[r2SCAN+rVV10] BiI3 (bismuth(III) iodide) (P-31m): mean Bader charge (Bi) = 1.19 e, mean Bader charge (I) = -0.40 e